Computed values

At the r²SCAN level, SnPdNi in P21/m, #11 shows an unscreened intraband plasma energy of 4.27 eV, a minimum unscreened plasma energy over polarizations of 3.65 eV, an energy of the lowest-lying plasmon of 14.63 eV, a localized surface plasmon resonance quality factor −ε1/ε2 at 633 nm of 0.37, a solar absorptivity of the opaque material of 39 % and a luminous transmittance T_lum for a 10 nm thin film of 26 %.